Computed values

r²SCAN predicts that the (10-11) surface of Ta3C (R-3m) has a surface energy of 3.0 J/m^2.
r²SCAN gives the Ni$_4$AlSi$_3$ (01$\bar{1}$2) surface (R3) (no spin) a surface energy of 1.5 J/m^2.
r²SCAN predicts that the Al$_2$TeO$_6$ (10$\bar{1}$2) surface (P$\bar{3}$1m) has a surface energy of 1.8 J/m^2.
r2SCAN+rVV10 gives the Cs$_2$YbCl$_4$ (001) surface (I4/mmm) (terminated by Cl over Cs) (remark: The ionisation energy lies outside the usual range, so it may be wrong) a surface energy of 0.2 J/m^2.
PBEsol predicts that the Zr$_2$ZnIn (110) surface (P4/mmm) (6.4 Å film) has a surface energy of 1.6 J/m^2.
PBEsol predicts that the (2-1-11) surface of Mg2Al7 (P-31m) has a surface energy of 0.8 J/m^2.
PET-OMat-S (machine-learned potential) predicts that the Pt$_3$NiAl$_5$ (11$\bar{2}$0) surface (P3m1) (8.3 Å film) has a surface energy of 1.2 J/m^2.
r2SCAN+rVV10 gives the CsGeH$_3$ (02$\bar{2}$1) surface (R3m) a surface energy of 0.2 J/m^2.
HSE06 gives the (010) surface of V2Ti2O7 (C2/m) (12.8 Å film) (remark: doubtful: it includes the strain energy of another functional's geometry) a surface energy of 1.3 J/m^2.
r2SCAN+rVV10 gives the K$_2$Nb$_3$Br$_9$ (11$\bar{1}$) surface (C2/m) (remark: perhaps lowered by a distortion) a surface energy of 0.2 J/m^2.
r²SCAN predicts that the Rh$_2$MoO$_6$ (110) surface (P4$_2$/mnm) (terminated by O (out of 3 O) over 2 O (out of 3 O) and Rh$_4$Mo$_2$O$_6$) has a surface energy of 1.3 J/m^2.
r2SCAN+rVV10 predicts that the Sc$_2$BeSi$_3$ (21$\bar{3}$1) surface (P6/mmm) has a surface energy of 1.5 J/m^2.
r²SCAN gives the (01-15) surface of delafossite AgInO2 (R-3m) (ending in half a plane of Ag over O) a surface energy of 1.0 J/m^2.
r²SCAN predicts that the HfTaB$_2$ (015) surface (Amm2) has a surface energy of 3.1 J/m^2.
r²SCAN predicts that the (001) surface of β-MoGe2 (I4/mmm) (ending in Ge over Mo) has a surface energy of 1.6 J/m^2.
r²SCAN gives a (11-1)-oriented surface of monoclinic BiAl(BO3)2 (C2) a surface energy of 0.8 J/m^2.